1. iron oxide (Fe₂O₃) (Ia3̄): r²SCAN+U net spin moment 0.00 μB per atom; vs experiment: Fe2O3 (γ): saturation moment per atom = 0.472 μB (4.2 K)